DFT results

Crystal; Symmetry; Case; Method; Remark; Result
Au1 Ba2 Mg1(11-20) surface; R3m; d_slab = 4.7 Å; GGA-PBEsol; -; surface energy 0.42 J/m²
Ca2 O8 Ti3; C2/m; Cl_O, most favourable growth environment for this defect, position 4i, (x, y, z) = (0.4, 0, 0.55); r2SCAN with HSE06 band edges; further charges may be stable; formation energy with Fermi level in mid gap -0.47 eV
BaCaRhGa; R3m; -; r2SCAN+rVV10; -; "elastic constant (C11) 57.2 GPa; elastic constant (C12) 40.5 GPa; elastic constant (C13) 13.6 GPa; elastic constant (C33) 28.0 GPa; elastic constant (C44) 4.4 GPa; elastic constant (C14) 2.2 GPa"
Au1 Sr1 Te3 Y1; Pnma; -; r2SCAN+rVV10; -; "field gradient Vzz (Sr) 2.80 ×10²¹ V/m²; field gradient's asymmetry (Sr) 0.75; quadrupole coupling size (Sr) 20.6 MHz; highest NQR line (Sr) 3.28 MHz; field gradient Vzz (Y) -2.10 ×10²¹ V/m²; field gradient's asymmetry (Y) 0.36"